First-principles data

r2SCAN+rVV10 gives GeIrF8 (P21212) a net moment of 0.00 μB/atom.
LDA predicts that IrNaF6 (R-3m) has a net moment of 0.25 μB/atom.
r2SCAN predicts that Ga3Hf5 (I4/mcm) has a net moment of 0.36 μB/atom.
LDA predicts that CrK2H5 (P4/mmm) (remark: not the ground state) has a net moment of 0.38 μB/atom.
r2SCAN predicts that CuIr2Ni (I-4m2) has a net moment of 0.00 μB/atom.
r2SCAN gives TaCaSr2O6 (C2/m) a net moment of 0.10 μB/atom.
r2SCAN+U gives Mn3CeBa4O12 (R-3m) a net moment of 0.00 μB/atom.
r2SCAN gives Na3Si3N5 (P-1) a net moment of 0.00 μB/atom.
r2SCAN+D3 gives NaMnF3 (Pnma) (remark: in its own antiferromagnetic order) a net moment of 0.00 μB/atom.
r2SCAN gives PtCaSb (Pnma) a net moment of 0.00 μB/atom.
r2SCAN predicts that NiCrSi2 (R3) has a net moment of 0.00 μB/atom.
r2SCAN gives Sn12Au4Ba (Im-3) a net moment of 0.00 μB/atom.
r2SCAN predicts that MnPb2O3 (P-3m1) has a net moment of 0.67 μB/atom.
r2SCAN predicts that VS (vanadium monosulfide) (Cmcm) has a net moment of 0.00 μB/atom.
r2SCAN gives InZnTi6 (P4/mmm) a net moment of 0.00 μB/atom.
r2SCAN+rVV10 predicts that WTiO5 (P21) has a net moment of 0.00 μB/atom.
r2SCAN predicts that Mo2SrO7 (P1) has a net moment of 0.00 μB/atom.
r2SCAN predicts that Ti3ScN4 (C2/m) has a net moment of 0.00 μB/atom.
r2SCAN predicts that HfInF6 (Fm-3m) has a net moment of 0.00 μB/atom.
r2SCAN+rVV10 predicts that C10H14CoN4O8 (P-1) has a net moment of 0.08 μB/atom.
r2SCAN+rVV10 predicts that Ga2ScNiS5 (P3m1) has a net moment of 0.00 μB/atom.
r2SCAN predicts that CoTiGe (Pnma) has a net moment of 0.28 μB/atom.
r2SCAN gives BeNaSb (P63/mmc) a net moment of 0.00 μB/atom.
r2SCAN+U+rVV10 gives Cu4O5 (C2) a net moment of 0.00 μB/atom.